Calculated properties

B2 MgAu (Pm-3m) / DFT-PBEsol / volume of the conventional unit cell: 34.60 Å³ / number of formula units Z: 1
In3GaPAs3 (P3m1) / r2SCAN+D4 / unit cell volume: 208.6 Å³ / number of formula units Z: 1
Nb4V2Mo3 (P-3m1) / PET-OMat-S (machine-learned potential) / volume of the conventional unit cell: 147.2 Å³ / number of formula units Z: 1 / volume per atom: 16.35 Å³
SnSe (I4/m) / DFT-r2SCAN / cell volume V (16 atoms): 545.6 Å³
half-Heusler HfNiSn (F-43m) / DFT-r2SCAN / conventional cell volume (Z = 4): 224.4 Å³ / volume per atom: 18.70 Å³
TaTi2RuSi4 (Pmmm) / DFT-PBE / conventional cell volume: 118.0 Å³ / number of atoms in the cell: 8
BaBiCuS3 (P2_1/m) / DFT-r2SCAN / conventional cell volume: 304.0 Å³ / number of formula units Z: 2
Y2NiPt3Al4 (P-4m2) / DFT-r2SCAN / volume of the conventional unit cell: 178.3 Å³ / number of atoms in the cell: 10 / volume per atom: 17.83 Å³
SrRu2Pb2 (I4/mmm) / DFT-PBEsol / unit cell volume (Z = 2): 237.7 Å³ / volume per atom: 23.77 Å³
La2PbZrO6 (R32) / DFT-PBEsol / cell volume V (hexagonal axes, Z = 3): 510.2 Å³ / volume per atom: 17.01 Å³
Pt4Ag2Se3S3 (P3m1) / DFT-r2SCAN / conventional cell volume: 237.1 Å³ / number of formula units Z: 1 / volume per atom: 19.76 Å³
ZrSeS (Imma) / DFT-HSE06 / volume of the unit cell (24 atoms): 601.2 Å³
Rb4CrAsP2 (I4/m) / r2SCAN+rVV10 / unit-cell volume (32 atoms): 997.4 Å³
Ca2La2O2S3 (C2/m) / MACE-MPA-0 (machine-learned potential) / unit cell volume: 421.7 Å³ / number of atoms in the cell: 18
MgSnAsP (Cc) / DFT-r2SCAN / volume of the conventional unit cell: 420.6 Å³ / number of formula units Z: 4 / volume per atom: 26.29 Å³
rock-salt RbCl (Fm-3m) / DFT-PBEsol / unit-cell volume: 280.2 Å³ / number of formula units Z: 4 / volume per atom: 35.03 Å³
Ti2Pd9Al (P4/mmm) / DFT-r2SCAN / conventional cell volume: 176.0 Å³ / number of atoms in the cell: 12
SrHg2Si2 (I4/mmm) / DFT-r2SCAN / unit cell volume: 228.5 Å³ / number of atoms in the cell: 10
Li2NiCoO4 (P2/m) / r2SCAN+U / volume of the conventional unit cell: 65.28 Å³ / number of atoms in the cell: 8
AgInTe2 (P-4m2) / DFT-r2SCAN / cell volume (Z = 1): 136.1 Å³
Ta2AlC MAX phase (P6_3/mmc) / DFT-HSE06 / unit-cell volume: 113.9 Å³ / number of atoms in the cell: 8
InGa2Se4 (Cc) / r2SCAN+rVV10 / cell volume: 1509 Å³ / number of atoms in the cell: 56 / volume per atom: 26.94 Å³
Al4P3Sb (P-4m2) / DFT-r2SCAN / cell volume V (8 atoms): 179.9 Å³ / volume per atom: 22.49 Å³
AlSbO4 (I4_1md) / DFT-r2SCAN / unit cell volume (24 atoms): 245.3 Å³
Zn2SiF8 (C2/m) / DFT-HSE06 / cell volume V (22 atoms): 244.1 Å³
CoNi5 (Cmmm) / EAM (force field) / unit cell volume: 131.3 Å³ / number of atoms in the cell: 12 / volume per atom: 10.94 Å³
Sr2UAmO6 (P21/c) / r2SCAN+U / volume of the unit cell (Z = 2): 318.0 Å³
MgZn3Sn4As8 (P1) / PET-OMat-S (machine-learned potential) / conventional cell volume: 430.9 Å³ / number of formula units Z: 1
HgAl2O4 (P2_1/c) / r2SCAN+rVV10 / cell volume (14 atoms): 157.9 Å³ / volume per atom: 11.28 Å³
CaBe2Ge2 (P4/nmm) / MACE-MPA-0 (machine-learned potential) / unit cell volume: 161.1 Å³ / number of atoms in the cell: 10
FeIr3 (I4/mmm) / HSE03 / cell volume V (Z = 2): 110.3 Å³
Ba8V7O22 (C2/m) / r2SCAN+U / unit cell volume (74 atoms): 1109 Å³ / volume per atom: 14.98 Å³